Calculated properties

Task: estimate the DFT (PBEsol) result for Mg2Ge2AsP3 in C2.
Answer: mean linear expansion coefficient α at room temperature 3.150 ppm/K, Grüneisen coefficient at a temperature of 300 K 0.377, heat capacity at room temperature under constant pressure 177.28 J/(mol K) and absolute entropy at 298.15 K 224.80 J/(mol K)

Q: What does PBEsol+DMFT give for Co$_{3}$Ga in Pm$\bar{3}$m, #221 ((001) biaxial strain, ε = -2%)?
A: The Sommerfeld coefficient γ is 45.08 mJ/(mol K²).

Task: estimate the r2SCAN meta-GGA result for berlinite (AlPO$_{4}$).
Answer: C$_{V}$ at 50 K 14.4 J/(mol K), C$_{V}$ at 100 K 34.8 J/(mol K), C$_{V}$ at 200 K 67.2 J/(mol K), C$_{V}$ at 298 K 90.0 J/(mol K), C$_{V}$ at 600 K 124.8 J/(mol K) and C$_{V}$ at 1000 K 139.2 J/(mol K)
Experiment gives it a heat capacity of 93.2 J/(mol K) (berlinite, single crystal, 298 K).

Task: estimate the PBEsol+DMFT result for VWPt6 in P-6m2.
Answer: Sommerfeld coefficient γ 13.952 mJ/(mol K²)

Task: estimate the r2SCAN meta-GGA result for Sr$_{2}$Co$_{5}$B$_{4}$ in Fmmm, #69.
Answer: E$_{hull}$ 112 meV per atom, E$_{coh}$ 4.87 eV per atom, total density of states (TDOS) at E$_{F}$ 0.45 per eV per atom, γ$_{bare}$ 11.7 mJ/(mol K²) and crystallographic density D$_{x}$ 6.48 g/cm³

Q: What does r2SCAN+rVV10 give for IrAsS$_{4}$ in C2/m, #12?
A: The vibrational entropy at 50 K is 9.6 J/(mol K), the vibrational entropy at 100 K is 35.4 J/(mol K), the vibrational entropy at 200 K is 96.6 J/(mol K), the vibrational entropy at 298 K is 145.2 J/(mol K), the vibrational entropy at 600 K is 243.0 J/(mol K) and the vibrational entropy at 1000 K is 317.4 J/(mol K).

Q: What does r2SCAN meta-GGA give for Pt$_{6}$GaSn in P4/mmm, #123?
A: The E$_{hull}$ is 3 meV per atom, the E$_{coh}$ is 5.46 eV per atom, the total density of states (TDOS) at E$_{F}$ is 0.48 per eV per atom, the γ$_{bare}$ is 8.96 mJ/(mol K²), the crystallographic density D$_{x}$ is 18.07 g/cm³ and the E$_{form}$ (SOC) is -0.399 eV per atom.

Task: estimate the PBEsol+DMFT result for FeWP$_{2}$ in P6$_{3}$/mmc, #194.
Answer: Sommerfeld coefficient γ 7.908 mJ/(mol K²)

Task: estimate the PET-OMat, harmonic, on a structure that the potential relaxed and DFT didn't result for YNiCoO$_{4}$ in P2$_{1}$/m, #11.
Answer: upper edge divided by lower edge of the lowest-frequency gap in the phonon spectrum computed with a machine-learning force field (1 without a gap) 1, zero-point energy from a machine-learned potential 64.7 meV per atom and vibrational entropy at 298 K by a learned potential 126.0 J/(mol K)

Q: What does r2SCAN+U+rVV10 give for RbMn$_{2}$Cl$_{5}$ in Cmcm, #63?
A: The C$_{V}$ at 50 K is 73.6 J/(mol K), the C$_{V}$ at 100 K is 139.2 J/(mol K), the C$_{V}$ at 200 K is 180.0 J/(mol K), the C$_{V}$ at 298 K is 190.4 J/(mol K), the C$_{V}$ at 600 K is 196.8 J/(mol K) and the C$_{V}$ at 1000 K is 198.4 J/(mol K).

Task: estimate the r2SCAN, harmonic result for Cr3Si-type Nb$_{3}$Rh.
Answer: ratio of upper to lower edge energy of the lowest-energy phonon gap with the r2SCAN meta-GGA (taken as 1 if gapless) 1, zero-point vibrational energy (ZPVE) from the r2SCAN meta-GGA 30.6 meV per atom and vibrational contribution to the entropy at 298 K using the r²SCAN functional 130.8 J/(mol K)

Task: estimate the PBEsol+DMFT result for W$_{2}$MoS$_{2}$Se$_{2}$Te$_{2}$ in P3m1, #156.
Answer: Sommerfeld coefficient γ 1.161 mJ/(mol K²)

Q: What does r2SCAN meta-GGA give for LaIr$_{3}$B$_{2}$ in P6/mmm, #191?
A: The E$_{hull}$ is 41 meV per atom, the E$_{coh}$ is 6.99 eV per atom, the total density of states (TDOS) at E$_{F}$ is 0.31 per eV per atom, the γ$_{bare}$ is 4.38 mJ/(mol K²), the crystallographic density D$_{x}$ is 14.7 g/cm³ and the E$_{form}$ (SOC) is -0.686 eV per atom.

Task: estimate the r2SCAN+rVV10 result for Mn$_{3}$PSe$_{8}$ in R$\bar{3}$m, #166.
Answer: C$_{V}$ at 50 K 77 J/(mol K), C$_{V}$ at 100 K 181 J/(mol K), C$_{V}$ at 200 K 258 J/(mol K), C$_{V}$ at 298 K 280 J/(mol K), C$_{V}$ at 600 K 294 J/(mol K) and C$_{V}$ at 1000 K 298 J/(mol K)

Q: What does r2SCAN meta-GGA give for Li$_{4}$UO$_{5}$ in I4/m, #87?
A: The vibrational entropy at 50 K is 9 J/(mol K), the vibrational entropy at 100 K is 40 J/(mol K), the vibrational entropy at 200 K is 121 J/(mol K), the vibrational entropy at 298 K is 192 J/(mol K), the vibrational entropy at 600 K is 345 J/(mol K) and the vibrational entropy at 1000 K is 467 J/(mol K).

Task: estimate the PBEsol+DMFT result for Nb$_{3}$Pd in Pm$\bar{3}$n, #223.
Answer: Sommerfeld coefficient γ 11.392 mJ/(mol K²)